DFT results

compound & space group & method & result \\
\hline
monoclinic Cr$_2$WSe$_5$ & C2/m, No. 12 & r2SCAN+rVV10 & volume of the unit cell 646.1 Å³; number of formula units Z 4 \\
monoclinic Mn$_2$Au$_2$O$_5$ & P2/c, No. 13 & r2SCAN+U & volume of the conventional unit cell 449.6 Å³; number of atoms in the cell 36; volume per atom 12.49 Å³ \\
La2Pt5Si2 & P4/mmm & SevenNet-0 (machine-learned potential) & cell volume 168.6 Å³; number of atoms in the cell 9 \\
orthorhombic CaTi$_3$Bi$_4$ & Fmmm, No. 69 & DFT-r2SCAN & conventional cell volume (Z = 8) 1561 Å³ \\